Calculated properties

Ge₂Sb₂Te₅(0001) [P3̄m1]/GdNbO₄(010) [C2/c] was studied in r2SCAN+rVV10, where its work of separation (WoS) equals 0.35 J/m², its shortest film–substrate distance equals 3.14 Å and its interface dipole potential step ΔV equals -0.19 eV.
NiSeO₃ in No. 62 (at T = 300 K) was studied in r2SCAN+U, where its lattice contribution to the thermal conductivity parallel to a equals 6.7 W m⁻¹ K⁻¹, its lattice thermal conductivity along [010] equals 7.1 W m⁻¹ K⁻¹ and its κ_L along c equals 7.0 W m⁻¹ K⁻¹.
NaCr₂ThO₈ in No. 119 was studied in r2SCAN+U, where its energy above the hull (EAH) equals 19 meV atom⁻¹, its theoretical density equals 4.87 g/cm3 and its E_form (SOC) equals -2.440 eV per atom.
RaPb₃Br₈ in No. 221 was studied in r2SCAN+rVV10, where its EFG V_zz (Ra) equals 0.00 ×10²¹ V/m², its EFG V_zz (Pb) equals -1.51 ×10²¹ V/m², its electric field gradient asymmetry η at the lead nucleus equals 0.00, its EFG V_zz (Br) equals -8.85 ×10²¹ V/m², its electric field gradient asymmetry η at the bromine nucleus equals 0.00 and its absolute value of eQV_zz/h at the bromine nucleus equals 66.0 MHz.
SrLaAu₂P₂ in No. 164 was studied in vdW-DF-cx, where its calculated electronic band gap equals 0.0 eV.
ScAl₂N₃ in No. 36 was studied in r²SCAN, where its enthalpy of formation equals -1.7 eV per atom.
Within r²SCAN, Rb₃Sc₂CrS₆ in No. 12 is found to have an absolute value of eQV_zz/h at the chromium nucleus of 1.11 MHz and a Cr NQR frequency ν_NQR (highest line) of 0.590 MHz.
Within r²SCAN, Ag₂GeO₃ in No. 44 is found to have a volume of 14 A^3/atom.